First-principles data

We ran HSE06 hybrid DFT on Os2B3 (P63/mmc) and found that its unit cell volume is 94.34 Å³ and its number of formula units Z is 2. We ran N12 on ErNiAs (F-43m) and found that its unit cell volume (12 atoms) is 216.5 Å³. We ran HSE06 hybrid DFT on CaCu<sub>2</sub>Al (R-3m, rhombohedral) and found that its unit cell volume (hexagonal axes, Z = 3) is 237.3 Å³. We ran r2SCAN meta-GGA on Y<sub>3</sub>GeO<sub>7</sub> (C222<sub>1</sub>, orthorhombic) and found that its unit cell volume is 554.4 Å³ and its number of atoms in the cell is 44. We ran r2SCAN meta-GGA on YPd3Ga2 (P63/mmc) and found that its unit cell volume (12 atoms) is 205.2 Å³. When PbCdGeS<sub>4</sub> (I-4, tetragonal) is calculated with PET-MAD-S 1.6 (machine-learned potential), the unit cell volume (Z = 2) is 397.0 Å³. When Au<sub>4</sub>In<sub>4</sub>Te<sub>7</sub>Se (Cm, monoclinic) is calculated with MACE-MPA-0+D3(BJ) (machine-learned potential), the unit cell volume is 1040 Å³ and the number of formula units Z is 2. When LaSe2 (C2/m) is calculated with HSE06 hybrid DFT, the unit cell volume (Z = 4) is 354.9 Å³. We ran DFT (PBEsol) on AuAgSc<sub>2</sub> (Fm-3m, cubic) and found that its unit cell volume (Z = 4) is 304.8 Å³ and its volume per atom is 19.05 Å³. When SrYSi (P4/nmm, tetragonal) is calculated with AM05, the unit cell volume (6 atoms) is 177.4 Å³. When InGa<sub>2</sub>AlN<sub>2</sub>P<sub>2</sub> (P1, triclinic) is calculated with DFT (PBEsol) (remark: doubtful: it relaxed to a cell whose proportions differ from the given one's by over 8%), the unit cell volume is 259.2 Å³, the number of atoms in the cell is 16 and the volume per atom is 16.20 Å³. We ran MACE-MPA-0 (machine-learned potential) on normal spinel magnesium gallate and found that its unit cell volume (56 atoms) is 602.0 Å³. When Pt<sub>7</sub>Cu (Fm-3m, cubic) is calculated with DFT (PBEsol), the unit cell volume is 467.2 Å³ and the number of atoms in the cell is 32. When MgZn2Se2Te (Cm) is calculated with r2SCAN meta-GGA, the unit cell volume (Z = 2) is 310.3 Å³. When Mn<sub>2</sub>IrSi (I-4m2, tetragonal) is calculated with r2SCAN meta-GGA, the unit cell volume is 105.7 Å³ and the number of atoms in the cell is 8. We ran r2SCAN meta-GGA on Co<sub>6</sub>NiPd (C2/m, monoclinic) and found that its unit cell volume is 181.8 Å³, its number of formula units Z is 2 and its volume per atom is 11.36 Å³.